[r2SCAN+rVV10] TiNb2Te2Se4 (Cm, #8): avg. Bader charge (Ti) = 1.41 e, avg. Bader charge (Nb) = 1.55 e, avg. Bader charge (Te) = -0.67 e, avg. Bader charge (Se) = -0.79 e
[r2SCAN+U shifted to the HSE06 gap] AlCrF6 (Fm-3m): energy at which direct absorption first reaches 10 per micrometre = 6.93 eV, direct absorption coefficient at 589 nm = 0.00 per μm, ideal PCE at 0.5 μm absorber thickness (direct transitions only) = 0.0 %